{"formula": "Ca2N", "sg": "R-3m, No. 166", "xc": "DFT-PBEsol", "electrical resistivity of a square nanowire 8 nm wide at room temperature [μΩ-cm]": 27.3}